r²SCAN+rVV10 run on LiTlBr4 (I-4) finished: principal EFG component V_zz at the Li site = -0.006 ×10²¹ V/m², asymmetry parameter of the electric field gradient at Li = 0.00, Li NQCC (absolute value) = 0.0063 MHz, Li NQR frequency ν_NQR (highest line) = 0.0031 MHz, principal EFG component V_zz at the Tl site = -0.88 ×10²¹ V/m², asymmetry parameter of the electric field gradient at Tl = 0.00
DFT-r2SCAN run on Hf2TiNi3PdAs4 (Pm) finished: principal EFG component V_zz at the Ti site = -1.70 ×10²¹ V/m², asymmetry parameter of the electric field gradient at Ti = 0.24, Ti NQCC (absolute value) = 10.2 MHz, Ti NQR frequency ν_NQR (highest line) = 2.17 MHz
DFT-r2SCAN run on MgRuSn (Fdd2) finished: principal EFG component V_zz at the Mg site = -1.48 ×10²¹ V/m², asymmetry parameter of the electric field gradient at Mg = 0.54, Mg NQCC (absolute value) = 7.12 MHz, Mg NQR frequency ν_NQR (highest line) = 2.03 MHz, principal EFG component V_zz at the Ru site = -4.76 ×10²¹ V/m², asymmetry parameter of the electric field gradient at Ru = 0.88
DFT-r2SCAN run on RhNiCoTa (Pmmm) finished: principal EFG component V_zz at the Ta site = 2.86 ×10²¹ V/m², asymmetry parameter of the electric field gradient at Ta = 0.23, Ta NQCC (absolute value) = 219 MHz, Ta NQR frequency ν_NQR (highest line) = 46.8 MHz, principal EFG component V_zz at the Co site = 3.44 ×10²¹ V/m², asymmetry parameter of the electric field gradient at Co = 0.63